- Ag2Ni3Rh [Amm2, orthorhombic]: PET-OMat-S (machine-learned potential) softest optical mode frequency at q = 0 (negative if unstable) 91.08 cm^-1
- Ta3Ti2Si4 [P21/c, monoclinic]: DFT (r2SCAN) ⟨q_Bader⟩(Ti) 1.33 e, ⟨q_Bader⟩(Ta) 0.78 e, ⟨q_Bader⟩(Si) -1.25 e